Calculated properties

Ti$_{4}$SiC$_{2}$As (P$\bar{6}$m2) / DFT (LDA) / cell volume V (Z = 1) 99.81 Å³
NaAuBr$_{3}$ (C2/m) / DFT-PBE / cell volume V 645.7 Å³ / number of formula units Z 4
Sn3Se5 (P-6m2) / r²SCAN+rVV10 / cell volume V 207.5 Å³ / number of atoms in the cell 8 / volume per atom 25.94 Å³
LuCuS$_{2}$ (P3m1) / BLYP / cell volume V 83.88 Å³ / number of atoms in the cell 4 / volume per atom 20.97 Å³
Y2Mn6O9 (C2/m) / r²SCAN+U / cell volume V (34 atoms) 418.2 Å³
TlGe3SbTe5 (R3m) / r²SCAN+rVV10 / cell volume V (hexagonal axes) 879.9 Å³ / number of atoms in the cell 30 / volume per atom 29.33 Å³
Ti$_{5}$NbCo$_{4}$ (P4/mmm) / DFT-r2SCAN / cell volume V 142.0 Å³ / number of formula units Z 1 / volume per atom 14.20 Å³
Cu$_{2}$FeSc$_{3}$O$_{7}$ (R3m) / r²SCAN+U / cell volume V (hexagonal axes) 478.9 Å³ / number of formula units Z 3
Ti$_{4}$VCN$_{4}$ (R3m) / DFT-PBE / cell volume V (hexagonal axes, 30 atoms) 285.0 Å³ / volume per atom 9.501 Å³
Li3TaS4 (C2) / DFT-r2SCAN / cell volume V 559.7 Å³ / number of formula units Z 4
Al3In5O12 (P1) / SevenNet-0 (machine-learned potential) / cell volume V 218.8 Å³ / number of formula units Z 1
In$_{2}$Al$_{2}$P$_{3}$As (R3m) / DFT-PBEsol / cell volume V (hexagonal axes) 562.3 Å³ / number of formula units Z 3